When Bi$_{2}$O$_{2}$(TeO$_{3}$) (space group Cm, No. 8) is calculated with r2SCANh, the magnetic moment is 0.00 μB per formula unit.

When TmBe$_{2}$Ge$_{2}$ (space group I4/mmm, No. 139) is calculated with r2SCAN (remark: 4f moments left out), the magnetic moment is 0.00 μB per formula unit.

When MgCdMn2Te4 (space group R3m) is calculated with HSE12s (remark: not the ground state), the magnetic moment is 10.0 μB per formula unit.

When PtFeNi$_{4}$ (space group Pmmm, No. 47) is calculated with r2SCAN (remark: another spin order may be lower), the magnetic moment is 6.11 μB per formula unit.

When Rb$_{2}$Au$_{3}$Tl (space group Pmma, No. 51) is calculated with HSEsol, the magnetic moment is 0.00 μB per formula unit.

When CoP2O6 (space group P-31m) is calculated with r2SCAN (remark: not the ground state), the magnetic moment is 3.00 μB per formula unit.

When Sr2FeNbO6 (space group C2/m) is calculated with PBEsol (remark: not the ground state), the magnetic moment is 4.89 μB per formula unit.

We ran r2SCAN on Hf$_{2}$CrMn$_{3}$ (space group R-3m, No. 166) (remark: doubtful) and found that its magnetic moment is 3.13 μB per formula unit.